Computed values

When intermetallic Y2Ir2In in Immm, no. 71 is calculated with HISS, the unit cell volume (10 atoms) is 212.3 Å³.
We ran rev-vdW-DF2 on NbS2 in R-3m and found that its volume of the conventional unit cell (hexagonal axes) is 178.3 Å³, its number of atoms in the cell is 9 and its volume per atom is 19.81 Å³.
When K2FrI2Br in Cm, no. 8 is calculated with r²SCAN, the unit cell volume (Z = 4) is 1124 Å³.
We ran r²SCAN on Al3GaAs3Sb in R3m, no. 160 and found that its unit-cell volume (hexagonal axes) is 585.5 Å³ and its number of formula units Z is 3.
When vacancy-ordered double perovskite HfCs2I6 is calculated with r²SCAN, the cell volume is 1646 Å³ and the number of formula units Z is 4.
We ran r²SCAN on the strontium yttrium antimonide Sr3Y2Sb4 in C2/c, no. 15 and found that its volume of the conventional unit cell is 2349 Å³ and its number of atoms in the cell is 72.
We ran r²SCAN+rVV10 on Ge2Te3 in R3 and found that its cell volume V (hexagonal axes, 60 atoms) is 2887 Å³.
When purple plague (Al2Au) in Fm-3m, no. 225 is calculated with GGA-PBEsol, the cell volume V is 216.3 Å³, the number of atoms in the cell is 12 and the volume per atom is 18.03 Å³.
We ran MACE-MPA-0 (machine-learned potential) on Hg3PbS3Te in R3m, no. 160 and found that its unit cell volume (hexagonal axes, Z = 3) is 746.7 Å³ and its volume per atom is 31.11 Å³.
When intermetallic CaGa in Cmcm, no. 63 is calculated with optB88-vdW, the cell volume V is 203.5 Å³ and the number of atoms in the cell is 8.
When the lithium manganese tin oxide Li4Mn3Sn2O9 in P6_3cm, no. 185 is calculated with HSE, the cell volume V is 394.2 Å³ and the number of formula units Z is 2.
We ran r²SCAN+rVV10 on Tl2PbCdTe4 in I222 and found that its volume of the conventional unit cell is 498.1 Å³, its number of atoms in the cell is 16 and its volume per atom is 31.13 Å³.
We ran GGA-PBE on the potassium lanthanum zirconium oxide KLaZr2O6 in Amm2, no. 38 and found that its unit cell volume is 290.2 Å³ and its number of formula units Z is 2.
We ran revPBE on In3AsSb2 in Imm2, no. 44 and found that its unit cell volume (12 atoms) is 422.8 Å³.
When SiAs in P2_1/m, no. 11 is calculated with r²SCAN, the cell volume V (Z = 8) is 397.8 Å³.
We ran HSE on intermetallic Ti4AgAl3 in Pmmm, no. 47 and found that its conventional cell volume is 129.9 Å³ and its number of formula units Z is 1.